Calculated properties

NiIrPt (P4/nmm) by DFT-r2SCAN -> reflectance at 450 nm 70 %, reflectance at 550 nm 73 %, reflectance at 633 nm 75 %, reflectance at 650 nm 76 %
Sr2Zr3O8 (C2/m), nickel at the zirconium position, 4h site at (0, 0.26, 0.5) by r2SCAN with HSE06 band edges (remark: further charges may be stable) -> zero-phonon line (ZPL) for electron capture at q = -1 2.97 eV, d_FC (electron capture, initial charge state -1) 1.37 eV, avg. phonon energy (e⁻ capture at q = -1) 61 meV, lower bound on the Huang–Rhys factor S for electron capture in charge state -1 22.4, classical barrier height E_b for radiationless electron capture at defect charge -1 0.47 eV, PL peak position for radiative electron capture by the -1 charge state 1.60 eV
YSiBO5 (P3_121) by r2SCAN shifted to the HSE06 gap -> n(0) 1.75, ε_∞ 3.07, real refractive index (589 nm) 1.77, long-wavelength birefringence 0.001, birefringence at a wavelength of 589 nm 0.002, Abbe value 68
WNiPt6 (I4/mmm) by DFT-r2SCAN -> plasma frequency ω_p 4.49 eV, √⟨v_F²⟩ 4.23 ×10⁵ m/s, ρ·λ 11.3 ×10⁻¹⁶ Ω m², plasma frequency along the direction where it is lowest 4.06 eV, maximum plasma energy ħω_p 4.69 eV, product of resistivity and electron mean free path along the most favourable axis 11.0 ×10⁻¹⁶ Ω m²